First-principles data

Task: estimate the r2SCAN, harmonic result for alpha-DyAl3.
Answer: frequency of the lowest-lying optic mode at the Brillouin-zone centre (r²SCAN, imaginary taken as negative) 95 cm-1, ω_max(Γ) (r2SCAN, no LO-TO splitting) 309 cm-1, minimum r2SCAN phonon frequency at cell-doubling zone-boundary points (negative if imaginary) 63 cm-1, frequency of the most unstable phonon mode from r2SCAN (negative, or 0 if all modes are stable) 0 cm-1, highest phonon frequency calculated with r2SCAN 309 cm-1 and avg. phonon freq. (DFT, r2SCAN) 209 cm-1